First-principles data

We ran rVV10 on an isolated sheet of PbAt$_2$ (bilayer, parallel stacking, At over Pb) and found that its ionization energy is 5.86 eV.